DFT results

At the DFT (LDA) level, Bi1 Hf1 Mg2 O6 (R3, rhombohedral) shows a density of states within about 0.2 eV of the Fermi level of 0.480 states/eV per atom.
According to DFT-r2SCAN, NbVNi<sub>2</sub> (P4/mmm) (remark: With all its spins parallel, the crystal lies 17 meV per spin above this order in r2SCAN, which is far less than in the model. So its spins don't follow the model, and none of these values can be relied on) has a mean spins with what they induce (V) of 1.18 μB.
At the DFT-r2SCAN level, PrSmTe<sub>3</sub> (Pnma) (remark: 4f moments left out) shows a net moment of 0.00 μB per atom.
At the DFT-r2SCAN level, Cd<sub>2</sub>VO<sub>3</sub>(PO<sub>4</sub>) (Cm) shows an energy of formation of -2.16 eV per atom.
At the DFT-r2SCAN level, NiPtZn<sub>2</sub> (Fm-3m) shows a states at the Fermi level of 0.38 per eV per atom.
When Ge (Fd-3m) is measured, the defect level above the valence band is 0.23 eV (for Cu, interstitial Cu, deep donor, level H3, p-type, DLTS). According to r2SCAN with HSE06 band edges, interstitial Cu in hexagonal-diamond Ge (P63/mmc) has a transition level above valence band (+1/0) of 0.38 eV and a transition level below conduction band (+1/0) of 0.01 eV.
According to r2SCAN+rVV10, a-SiYO<sub>x</sub>N<sub>y</sub> (Si:Y = 61:39, O:N = 71:29) (remark: a learned potential made the glass; this method failed its lab check; its conductivities tend to be low) has a Allen-Feldman thermal conductivity (100 K) of 0.398 W/(m K), a Allen-Feldman thermal conductivity (150 K) of 0.553 W/(m K), a Allen-Feldman thermal conductivity (200 K) of 0.661 W/(m K), a Allen-Feldman thermal conductivity (250 K) of 0.739 W/(m K), a Allen-Feldman thermal conductivity (400 K) of 0.875 W/(m K) and a Allen-Feldman thermal conductivity (500 K) of 0.922 W/(m K).
At the DFT-r2SCAN level, Pt<sub>9</sub>Cu<sub>2</sub>In (P4/mmm) shows a states at the Fermi level of 0.82 per eV per atom.
According to BLYP, WIr2Cu (I4/mmm) has a volume of 15.0 Å³ per atom.
According to DFT-r2SCAN, NiGaCm<sub>3</sub>S<sub>7</sub> (P6<sub>3</sub>) has a quadrupole coupling size (Ga) of 0.501 MHz and a highest NQR line (Ga) of 0.254 MHz.
At the DFT-r2SCAN level, CFKO3Zn (P-6c2) shows a quadrupole coupling size (Zn) of 5.61 MHz, a highest NQR line (Zn) of 1.68 MHz, a field gradient Vzz (C) of 2.84 ×10²¹ V/m², a field gradient's asymmetry (C) of 0.00, a field gradient Vzz (O) of 12.5 ×10²¹ V/m² and a field gradient's asymmetry (O) of 0.54.
According to r2SCAN+U, CuNiGaF<sub>6</sub> (P-31c) (T = 300 K) has a lattice thermal conductivity of 2.0 W/(m K), an isotopically pure lattice thermal conductivity of 2.0 W/(m K), a lattice thermal conductivity in 100 nm grains of 1.9 W/(m K), a lattice thermal diffusivity of 0.68 mm²/s, an isochoric heat capacity of 2.99 MJ/(m³ K) and a heat capacity weighted anharmonic linewidth percent of frequency of 4.6.